Formula & Symmetry & Theory & Result \\
\hline
Hf1 Mg4 N4 & P$\bar{4}$3m, cubic & TPSS & volume of the unit cell (9 atoms) 118.6 Å³; volume per atom 13.17 Å³ \\
O20 P5 Rb3 Ti3 & Pca2$_1$, orthorhombic & LAK & cell volume V 1717 Å³; number of atoms in the cell 124 \\
Ag2 Au1 Cu4 In2 & C2/m, monoclinic & r2SCAN+SOC & cell volume 281.2 Å³; number of formula units Z 2 \\
wurtzite AlN & - & SevenNet-l3i5+D3(BJ) (machine-learned potential) & conventional cell volume (Z = 2) 41.63 Å³ \\
Li2 Mg1 O4 Ti1 & Pmn2$_1$, orthorhombic & r2SCAN & volume of the unit cell (16 atoms) 177.0 Å³; volume per atom 11.06 Å³ \\
Mg1 Pb2 Se3 & P$\bar{3}$m1, trigonal & PBE & unit cell volume (6 atoms) 161.8 Å³ \\
periclase (MgO) & - & LDA & unit cell volume (8 atoms) 72.20 Å³ \\
Hf2Ru & P-3m1 & PBEsol & unit cell volume 106.9 Å³; number of atoms in the cell 6; volume per atom 17.82 Å³ \\
Ag8 Ta1 & I4/mmm, tetragonal & PET-OMAD-S (machine-learned potential) & unit-cell volume 301.2 Å³; number of atoms in the cell 18 \\
Al3P2As & P3m1 & MACE-MPA-0 (machine-learned potential) & unit-cell volume 129.0 Å³; number of formula units Z 1 \\
Bi1 Ca2 O6 Ru1 & C2/m, monoclinic & MACE-MPA-0 (machine-learned potential) & cell volume V 276.2 Å³; number of atoms in the cell 20 \\
Ba1 In6 & P4/nbm, tetragonal & r2SCAN & unit cell volume (Z = 2) 418.2 Å³ \\